With r2SCAN meta-GGA, we obtain for Li2BeSi4C8 [Imm2] a magnetic moment per formula unit of 0.00 μB.
With r2SCAN meta-GGA, we obtain for KFe2(PO4)2 [R-3] a magnetic moment per formula unit of 0.00 μB.
With r2SCAN meta-GGA, we obtain for Ra2CeOsO6 [R-3m] (remark: the magnetic order is undecided) a magnetic moment per formula unit of 0.00 μB.
Calculations on CoNiSi2 [Pmm2] with DFT (PBE) yield a magnetic moment per formula unit of 0.35 μB.
With r2SCAN+rVV10, we obtain for Sr2MgHgSn2 [P3m1] a magnetic moment per formula unit of 0.00 μB.
With r2SCAN meta-GGA, we obtain for TiMoB2 [Amm2] a magnetic moment per formula unit of 0.00 μB.
With r2SCAN meta-GGA, we obtain for In3C [Pmma] a magnetic moment per formula unit of 0.00 μB.
With HSE06 hybrid DFT, we obtain for ZnInGaP4H4 [P-42_1m] a magnetic moment per formula unit of 0.00 μB.